DFT results

compound  symmetry  functional  result
hexagonal ScMnGe  P-62m  PET-OMat-S (machine-learned potential)  unit-cell volume (Z = 3) 148.5 Å³
ScGeSbSe4  R3m  rev-vdW-DF2  unit-cell volume (hexagonal axes) 522.2 Å³; number of formula units Z 3; volume per atom 24.87 Å³